With r2SCAN+rVV10 with dielectric-dependent hybrid r2SCAN band edges, we obtain for F-43m SiC(110) with a Fm-3m ScN(100) overlayer (remark: this method missed its lab check) a conduction offset (film less substrate) of -0.92 eV.
Calculations on F-43m AlP(110) with an I-42d CuAlSe2(110) overlayer with HSE (remark: this method missed its lab check) yield a conduction offset (film less substrate) of 0.37 eV.
With r2SCAN+rVV10 with dielectric-dependent hybrid r2SCAN band edges, we obtain for I-42d CuGaS2(110) with a F-43m ZnS(110) overlayer (remark: this method missed its lab check) a conduction offset (film less substrate) of 0.44 eV.